DFT results

When tetragonal RhBaB (P4/nmm) is calculated with r²SCAN+rVV10, the calculated density is 5.63 g/cc, the cohesive energy is 5.24 eV atom⁻¹ and the total density of states (TDOS) at E_F is 0.462 per eV per atom.
Experimentally, GeTe (R3m) has a density of 6.14 g/cm³. We ran optB86b-vdW on GeTe (Imm2) and found that its calculated density is 6.11 g/cc and its ΔE vs. competing phases is -52 meV atom⁻¹.
Measurements on TlNO2 (CsCl type, Pm-3m) find a density of 5.7 g/cm³ (single crystal, displacement in xylene). We ran DFT-r2SCAN on TlNO2 (Amm2) and found that its calculated density is 6.16 g/cc, its ΔE vs. competing phases is 152 meV atom⁻¹ and its cohesive energy is 3.56 eV atom⁻¹.
We ran DFT-r2SCAN on cubic CuLiO (F-43m) and found that its calculated density is 4.95 g/cc, its ΔE vs. competing phases is 420 meV atom⁻¹ and its cohesive energy is 3.65 eV atom⁻¹.